- ZrTi4C5 (space group I4/m): PBE cell volume V 215.8 Å³, number of atoms in the cell 20
- TiLuH4 (space group P4/mmm): PBEsol cell volume V 50.80 Å³, number of formula units Z 1